Computed values

Within DFT-PBE, tetragonal TiTaCo₆ (space group P4/mmm, no. 123) is found to have a volume of the conventional unit cell of 95.62 Å³ and a number of formula units Z of 1.

Within r²SCAN+D3(BJ), tetragonal NaH₄WNS₄ (space group I4̄, no. 82) is found to have a volume of the conventional unit cell (Z = 2) of 403.2 Å³.

Within DFT (r2SCAN), orthorhombic BaNi₅Ga₃ (space group Cmmm, no. 65) is found to have a volume of the conventional unit cell (18 atoms) of 286.4 Å³.

tetragonal MgAu₂SnS₄ (space group I4̄2m, no. 121) was studied in WC, where its volume of the conventional unit cell equals 376.7 Å³, its number of formula units Z equals 2 and its volume per atom equals 23.54 Å³.

rhombohedral Y₄Ti₃SnO₁₄ (space group R3̄m, no. 166) was studied in DFT-PBEsol, where its volume of the conventional unit cell (hexagonal axes, Z = 3) equals 781.4 Å³ and its volume per atom equals 11.84 Å³.

Within optB88-vdW, cubic AgCu₂Ga (space group F4̄3m, no. 216) is found to have a volume of the conventional unit cell of 231.4 Å³, a number of formula units Z of 4 and a volume per atom of 14.46 Å³.

orthorhombic SrTa₃O₆ (space group Immm, no. 71) was studied in DFT (r2SCAN), where its volume of the conventional unit cell equals 498.8 Å³ and its number of formula units Z equals 4.

Within DFT (r2SCAN), monoclinic AuCuO (space group P2₁/m, no. 11) is found to have a volume of the conventional unit cell of 181.4 Å³ and a number of formula units Z of 4.